DFT results

[DFT (r2SCAN)] CrRh2Au (P4/mmm): electronic density of states at the Fermi level N(EF) = 0.80 per eV per atom
[DFT (r2SCAN)] CuMg2Se3 (P63/mcm): electronic density of states at the Fermi level N(EF) = 0.39 per eV per atom
[DFT (r2SCAN)] Sc6SbO12 (R-3): electronic density of states at the Fermi level N(EF) = 0.41 per eV per atom
[DFT (r2SCAN)] Nb4GaSi (P4/mcc): electronic density of states at the Fermi level N(EF) = 0.65 per eV per atom
[DFT (r2SCAN)] Ag2Au2Ga (Cmcm): electronic density of states at the Fermi level N(EF) = 0.32 per eV per atom
[DFT (r2SCAN)] BaCa2LaRu (P4/mmm): electronic density of states at the Fermi level N(EF) = 0.68 per eV per atom
[DFT (r2SCAN)] WNiPt14 (P4/mmm): electronic density of states at the Fermi level N(EF) = 1.09 per eV per atom
[DFT (r2SCAN)] Y2Sn5 (Pmmn): electronic density of states at the Fermi level N(EF) = 0.37 per eV per atom
[DFT (r2SCAN)] Mn3Ga2Al2 (C2/m): electronic density of states at the Fermi level N(EF) = 0.38 per eV per atom
[DFT (r2SCAN)] Ag2AuSb (P4/mmm): electronic density of states at the Fermi level N(EF) = 0.30 per eV per atom
[DFT (r2SCAN)] alpha-Zr (P63/mmc): electronic density of states at the Fermi level N(EF) = 0.76 per eV per atom
[DFT (r2SCAN)] Yb3TlN (Pm-3m): electronic density of states at the Fermi level N(EF) = 2.39 per eV per atom
[r²SCAN+rVV10] InSbSe2 (R-3m): electronic density of states at the Fermi level N(EF) = 0.044 per eV per atom
[r²SCAN+rVV10] BaEuMnS3 (Cmcm): electronic density of states at the Fermi level N(EF) = 0.24 per eV per atom
[DFT (r2SCAN)] TaRuAs (P-6m2): electronic density of states at the Fermi level N(EF) = 0.20 per eV per atom
[DFT (r2SCAN)] HfV2Al4 (I4/mmm): electronic density of states at the Fermi level N(EF) = 0.25 per eV per atom
[DFT (r2SCAN)] HfTiZn3 (Cmcm): electronic density of states at the Fermi level N(EF) = 0.63 per eV per atom
[DFT (r2SCAN)] Rh2Pd4Pt5 (C2/m): electronic density of states at the Fermi level N(EF) = 1.13 per eV per atom
[DFT (r2SCAN)] Rh3Zn7 (C2/m): electronic density of states at the Fermi level N(EF) = 0.26 per eV per atom
[DFT (r2SCAN)] Cr2Ru3Rh4 (P-1): electronic density of states at the Fermi level N(EF) = 0.88 per eV per atom
[DFT (r2SCAN)] LaCu3Ge (Cmcm): electronic density of states at the Fermi level N(EF) = 0.43 per eV per atom
[DFT (r2SCAN)] LaIr6Ge6 (P6/mmm): electronic density of states at the Fermi level N(EF) = 0.24 per eV per atom
[DFT (r2SCAN)] Sr2MnPt3Ge4 (P-4m2): electronic density of states at the Fermi level N(EF) = 0.39 per eV per atom
[DFT (r2SCAN)] BaCu4As2 (Cmmm): electronic density of states at the Fermi level N(EF) = 0.40 per eV per atom